triclinic Li2V2Si5O13 [P-1, #2] / r2SCAN / ΔH_f: -2.76 eV per atom
orthorhombic scandium orthophosphate (ScPO4) [Cmmm, #65] / PBEsol / directionally averaged hole effective mass (harmonic mean): 1.913 m0 / Voigt–Reuss–Hill shear modulus: 127.0 GPa / aggregate Young's modulus Y (VRH): 321.2 GPa / isotropic Poisson ratio (VRH): 0.264 / speed of sound (longitudinal, polycrystalline): 9.879 km s⁻¹
trigonal Cs3Pb2CdBr9 [P-3m1, #164] / r²SCAN+rVV10 / centroid of the occupied Cd 4d PDOS (E_VBM = 0): -7.71 eV / Br 4p electron count per atom (filled states): 5.6 / centroid of the occupied Br 4p PDOS (E_VBM = 0): -1.79 eV
triclinic SnPbCl4 [P-1, #2] / r2SCAN / effective mass of electrons: 0.70 m0
orthorhombic SrPdGa3 [Cmcm, #63], (110) slab, outermost layer Pd, subsurface Sr / r2SCAN / Pd surface-atom displacement along the outward normal, referenced to the slab center: -0.48 Å
double perovskite Cs2KInF6 / HSE06 / calculated band gap: 7.82 eV
orthorhombic HfPt6Cu5 [Cmmm, #65] / r2SCAN / interband imaginary permittivity ε″ at 3 eV: 18 / interband imaginary permittivity ε″ at 5 eV: 7.0
hexagonal Mn5Sb4 [P-6m2, #187] / r2SCAN / Fermi-level density of states: 0.59 per eV per atom